First-principles data

We ran GGA-PBEsol on Li2AcGaSe3S in Cm and found that its isotropic aggregate V_S is 2.234 km/s and its Θ_D (elastic) is 262.6 K. When YPd₆Cu₆ in Immm is calculated with r²SCAN, the colour parameter L* is 79, the a* value is 2, the b* value is 2 and the C* value in CIELAB color space is 3. We ran r²SCAN on Na₂GeS₃ in P2₁/c and found that its electron–LO-phonon coupling constant α_e is 2.10, its polaron binding energy for electrons is 60 meV, its effective mass of the electron polaron is 0.71 m₀, its α_h is 3.13, its hole polaron binding energy is 90 meV and its hole effective mass including the polaron correction is 2.0 m₀. We ran r²SCAN on Sr2NiIr2 in Immm and found that its density of states at the Fermi level is 0.43 per eV per atom. When Ni2MnAl in P4/mmm is calculated with r²SCAN, the free-carrier plasma energy without interband screening is 5.57 eV, the unscreened plasma energy (minimum over polarisation directions) is 5.19 eV, the ħω of the lowest plasmon is 15.92 eV, the plasmonic FOM (−Re ε/Im ε) at 633 nm is 0.11, the solar absorptivity of the opaque material is 42 % and the luminous transmittance T_lum for a 10 nm thin film is 32 %. We ran r²SCAN on AgTl₂GaF₆ in P-3m1 and found that its lowest optical phonon frequency at Γ (imaginary shown as negative) is 35.89 cm-1, its orientationally averaged electronic relative permittivity ε_r,∞ is 2.776, its n_∞ (orientational average) is 1.666 and its refractive index difference n_e − n_o is -0.031. When Fe₂B(001) on an orthorhombic BiVO₄(010) substrate is calculated with r²SCAN+rVV10 with HSE06 band edges (remark: this method failed a lab check: a barrier's change between two metals on one substrate), the Schottky barrier Φ_p is 2.88 eV. We ran HSE06 + SOC on mobile electrons in Ba₂ZnS₃ in Pnma and found that its thermopower at 900 K for a doping level of 1e+18 cm⁻³ is -583 μV/K, its thermopower at 900 K for a doping level of 1e+19 cm⁻³ is -386 μV/K, its thermopower at 900 K for a doping level of 1e+20 cm⁻³ is -197 μV/K and its thermopower at 900 K for a doping level of 1e+21 cm⁻³ is -69 μV/K. We ran r²SCAN on Hf5Mn4Pd in P4/mmm and found that its density of states at the Fermi level with spin-orbit coupling is 0.60 per eV per atom. We ran r²SCAN on Pd6Au5In in Immm and found that its interband contribution to ε_2 at 3 eV is 9.6 and its interband contribution to ε_2 at 5 eV is 5.0. When AgPdO₂ in Pmmm is calculated with r²SCAN, the number of 4d electrons per silver atom in filled states is 9.5, the E_F-referenced center of mass of the occupied Ag 4d partial DOS is -3.85 eV, the number of 4d electrons per palladium atom in filled states is 8.4, the E_F-referenced center of mass of the occupied Pd 4d partial DOS is -2.69 eV, the number of 2p electrons per oxygen atom in filled states is 4.9 and the E_F-referenced center of mass of the occupied O 2p partial DOS is -4.58 eV. When AsS₂ in C2/m is calculated with r²SCAN+rVV10, the atomic volume is 22 Å³ per atom. We ran r²SCAN on Mg2Pd5Zn in Pbam and found that its interband contribution to ε_2 at 0.5 eV is 81, its interband contribution to ε_2 at 0.75 eV is 41, its interband contribution to ε_2 at 1 eV is 33, its interband contribution to ε_2 at 1.25 eV is 28, its interband contribution to ε_2 at 1.5 eV is 32 and its interband contribution to ε_2 at 2 eV is 17. We ran r²SCAN+rVV10 on Sc₆SnTe₅ in C2/m and found that its density of states at the Fermi level with spin-orbit coupling is 0.58 per eV per atom. When Sr₂PdZrO₆ in P2₁/c is calculated with HSE, the calculated band gap is 3.0 eV. We ran r²SCAN on the (111) surface of Sc₄Pt₇Ge₆ in Im-3m and found that its specific surface energy is 1.1 J/m^2. When Sr2ScAlSe5 in Cmc21 is calculated with r²SCAN + SOC, the σ_a/τ (undoped, 900 K) is 0.00015 ×10¹⁸ per Ω m s, the relaxation-time-normalized electrical conductivity of the undoped crystal parallel to the b axis at 900 K is 4.2e-05 ×10¹⁸ per Ω m s and the intrinsic σ/τ along c at 900 K is 6.3e-05 ×10¹⁸ per Ω m s. When K₄P₂O₆·4H₂O in P2₁/c is calculated with r²SCAN+rVV10, the net magnetization is 0.0 μ_B/atom. We ran strained cells' levels (r²SCAN, without spin-orbit coupling) on Cu₇AgP₁₆ in P1 (temperature: 600, bands: hse06, carriers: holes, doping: 19) and found that its deformation potential constant for holes is 2.7 eV. When La₂AgCuO₂Se₂ in P-4m2 is calculated with r²SCAN, the ∂E_g/∂p is 47.0 meV/GPa, the calculated bandgap volume deformation potential α_V is -3.53 eV, the calculated volume deformation potential of the minimum direct band gap is -3.53 eV and the bulk modulus is 75.0 GPa. When Mn2Rh5CuB2 in P4/mbm is calculated with r²SCAN, the NN Rh–B separation is 2.11 Å, the NN Mn–B separation is 2.54 Å and the NN Rh–Cu separation is 2.54 Å. When La₆CBi₃ in P2₁/c is calculated with r²SCAN+rVV10, the density of states at the Fermi level with spin-orbit coupling is 0.58 per eV per atom. We ran LAK on B19 VPt and found that its mean Fermi speed is 3.247 10⁵ m/s. We ran r²SCAN on Ca₅Sn₄ in C2/m and found that its shear modulus of elasticity is 25.7 GPa, its elastic modulus is 63.2 GPa, its Poisson's ratio ν is 0.23, its mass per unit volume is 4.03 g/cm^3, its bulk modulus is 38.8 GPa and its elastic anisotropy (universal index) is 0.43. When Nd₂Dy₂Bi₂O₈BrCl in P4mm is calculated with r²SCAN, the ΔE_f is -2.9 eV per atom. When CaLa₅Ga₃ in P6₃/mcm is calculated with r²SCAN, the mass per unit volume is 5.99 g/cm^3. When As-site O in MgHgSn₂As₄ in I-4 (defect formation energy minimized over growth conditions) is calculated with r²SCAN+rVV10 with HSE06 band edges, the defect formation energy of the +1 charge state for E_F at the valence band edge is 2.46 eV, the defect formation energy of the 0 charge state for E_F at the valence band edge is 2.91 eV and the defect formation energy of the -1 charge state for E_F at the valence band edge is 3.84 eV. When Ti₄TaIn₃ in I4/mmm is calculated with r²SCAN, the net magnetization is 0.0 μ_B/atom. We ran optB88-vdW on Al3BNP3 in Cm (at 6 GPa) and found that its atomic volume is 15 Å³ per atom. When Si(NH3)2F4 in P21/c is calculated with r²SCAN+rVV10, the electron effective mass is 0.57 m₀. When Ca₄SbTe₃ in Pm-3m is calculated with r²SCAN+rVV10, the Drude plasma energy ħΩ_p is 2.21 eV, the RMS Fermi velocity is 3.26 ×10⁵ m/s and the ρ_0 × λ is 35.4 ×10⁻¹⁶ Ω m². We ran HSE06+BSE on MgHfN₂ in P3m1 and found that its exciton binding energy (lowest direct state) is 0.456 eV, its lowest bright exciton energy is 3.922 eV and its refractive index at λ = 589 nm from the Bethe–Salpeter equation is 2.744.